Computed values

When the (100) surface plane of CuAu-I InAlAs2 (terminated by AlAs over InAs, from the bulk band edges) is calculated with HSE06, the surface electron affinity is 3.97 eV.
We ran r2SCAN on the (100) surface plane of KLiCrO4 (No. 82) (t_film = 13.8 Å) and found that its surface electron affinity is 3.65 eV.
We ran r2SCAN+D3(BJ)-ATM on the (001) surface plane of MgSi2O5 (No. 63) (t_film = 19.2 Å) and found that its surface electron affinity is 3.35 eV.
We ran HSE06 on the (001) surface of Ag2SiTe3 (P21/c) (ending in Ag over Te, from the bulk band edges) and found that its surface electron affinity is 3.96 eV.
We ran r2SCAN on the (001) surface plane of KScTi2O6 (No. 15) (t_film = 5.9 Å) and found that its surface electron affinity is 2.07 eV.
We ran r2SCAN+rVV10 on the (0001) surface plane of 3R-molybdenum(IV) selenide (terminated by Se over Mo, from the bulk band edges) and found that its surface electron affinity is 4.12 eV.
We ran HSE06 on the (110) surface plane of MgZn3S4 (No. 215) (terminated by Zn2S2 over MgZnS2, from the bulk band edges) and found that its surface electron affinity is 3.50 eV.
We ran HSE06 on the (011) surface of BaSnS3 (Pnma) (ending in S over Sn, from the bulk band edges) and found that its surface electron affinity is 4.44 eV.